DFT results

crystal; symmetry; case; method; result
B5P2As2Sb; #160; -; GFN1-xTB (tight binding); "elastic stiffness coefficient c13 56.54 GPa; elastic stiffness coefficient c33 343.3 GPa; elastic stiffness coefficient c44 103.7 GPa; Voigt-Reuss-Hill Poisson ratio ν_VRH 0.190; Vickers hardness (empirical model) 17.87 GPa; polycrystalline longitudinal sound velocity 7.984 km s⁻¹"
MgHgZn2S4; R3m; -; GGA-PBEsol; "elastic stiffness coefficient c13 44.83 GPa; elastic stiffness coefficient c33 120.1 GPa; elastic stiffness coefficient c44 18.52 GPa; Voigt-Reuss-Hill Poisson ratio ν_VRH 0.347; polycrystalline longitudinal sound velocity 4.543 km s⁻¹; shear sound speed (polycrystalline) 2.200 km s⁻¹"
K5AgO2Se; #123; at the lattice parameters of K5AgO2Po; HSE; "elastic stiffness coefficient c13 10.99 GPa; elastic stiffness coefficient c33 41.38 GPa; elastic stiffness coefficient c44 8.00 GPa; Voigt-Reuss-Hill Poisson ratio ν_VRH 0.259; polycrystalline longitudinal sound velocity 3.548 km s⁻¹; shear sound speed (polycrystalline) 2.023 km s⁻¹"
LiYTe2; #123; -; GGA-PBEsol; "elastic stiffness coefficient c13 19.85 GPa; elastic stiffness coefficient c33 136.5 GPa; elastic stiffness coefficient c44 16.33 GPa; Voigt-Reuss-Hill Poisson ratio ν_VRH 0.276; polycrystalline longitudinal sound velocity 3.956 km s⁻¹; shear sound speed (polycrystalline) 2.200 km s⁻¹"
VWSe2Te2; #187; -; rVV10; "elastic stiffness coefficient c13 13.65 GPa; elastic stiffness coefficient c33 50.96 GPa; elastic stiffness coefficient c44 12.34 GPa; highest spin magnetic moment among all atomic sites 0.928 Bohr magnetons; Voigt-Reuss-Hill Poisson ratio ν_VRH 0.269"
BaHOI; #186; -; GGA-PBEsol; "elastic stiffness coefficient c13 13.64 GPa; elastic stiffness coefficient c33 58.43 GPa; elastic stiffness coefficient c44 2.84 GPa; Voigt-Reuss-Hill Poisson ratio ν_VRH 0.373"
PbSc2GeO6; #146; -; GGA-PBEsol; "elastic stiffness coefficient c13 100.7 GPa; elastic stiffness coefficient c33 220.2 GPa; elastic stiffness coefficient c44 53.65 GPa; Voigt-Reuss-Hill Poisson ratio ν_VRH 0.328; polycrystalline longitudinal sound velocity 6.088 km s⁻¹; shear sound speed (polycrystalline) 3.081 km s⁻¹"
ZrWMo; I4mm; -; GGA-PBEsol; "elastic stiffness coefficient c13 124.8 GPa; elastic stiffness coefficient c33 312.4 GPa; elastic stiffness coefficient c44 82.88 GPa; direction-averaged ω_p 6.027 eV; ab-plane unscreened plasma frequency 6.651 eV; Drude plasma energy ħω_p along the c axis 4.529 eV"